| Compound | Symmetry | Theory | Result |
|---|---|---|---|
| Rb2CrCl4F2 | I4/mmm | r2SCAN+rVV10 | cell volume V 433.1 Å³; number of atoms in the cell 18 |
| YCu4Al2 | I4/mmm | r2SCAN+SOC | cell volume V (Z = 2) 206.1 Å³ |
| Ca6Ga2Ge | Immm, #71 | r²SCAN | cell volume V (Z = 4) 1075 Å³ |
| Ba2AuSb | Fm-3m | r²SCAN | cell volume V 564.6 Å³; number of formula units Z 4 |